First-principles data

* MgReH8 in Cm: DFT (r2SCAN) net magnetic moment 0.00 μB/formula unit
* YZnGe in P6_3/mmc: DFT (r2SCAN) net moment 0.00 μB per formula unit
* Y3RhTe4 in Amm2: r2SCAN+rVV10 net moment 0.00 μB per formula unit
* BaRhSn in P2_1/c: DFT (r2SCAN) net magnetic moment 0.00 μB per formula unit
* V3Ru2Fe2 in R-3m: r2SCAN-L total spin moment 3.87 μB/formula unit
* NiZnSn2O6 in R3: DFT-PBEsol (remark: another spin order may be lower) net moment per formula unit 2.0 μB
* Zr6NiSb2 in P-62m: DFT (r2SCAN) magnetic moment 0.00 μB per formula unit
* CaCuAs in P4/nmm: DFT (r2SCAN) magnetic moment per formula unit 0.00 μB
* potassium tetrathiovanadate in I-43m: r2SCAN+rVV10 magnetic moment 0.00 μB per formula unit
* hexagonal lithium peroxide: hybrid DFT (HSE06) magnetic moment per formula unit 0.00 μB
* Sr2AuNbO6 in P2_1/c: DFT (r2SCAN) magnetic moment per formula unit 0.00 μB
* SnGe2O6 in C2/c: DFT (r2SCAN) magnetic moment 0.00 μB/formula unit
* Eu2RhSbO7 in Imma: DFT (r2SCAN) net magnetic moment 12.00 μB per formula unit
* Cs2MgSnS4 in C2: r2SCAN+rVV10 total spin moment per formula unit 0.00 μB
* BaSr2CrF8 in P-1: hybrid DFT (HSE06) net moment 4.00 μB/formula unit
* Ti2TaAlIr4Co8 in Fmm2: DFT (r2SCAN) (remark: another spin order may be lower) total magnetic moment per formula unit 10.77 μB